At the r²SCAN+rVV10 level, orthorhombic C4H4BaO6 (barium tartrate) (#19) shows an elastic stiffness C44 of 21.9 GPa, an elastic stiffness C55 of 15.1 GPa and an elastic stiffness C66 of 41.5 GPa.
According to r²SCAN, monoclinic SrTiGeO5 (#14) has an elastic stiffness C46 of 25.6 GPa.
At the r²SCAN+rVV10 level, Ba2(C2O4)2·7H2O (C2/c) shows an elastic stiffness C46 of 1.3 GPa.
At the r²SCAN+rVV10 level, monoclinic NbS2Br2 (#12) shows an elastic stiffness C44 of 8.4 GPa, an elastic stiffness C55 of 4.5 GPa, an elastic stiffness C66 of 41.7 GPa, an elastic stiffness C15 of -0.2 GPa, an elastic stiffness C25 of -1.4 GPa and an elastic stiffness C35 of -0.1 GPa.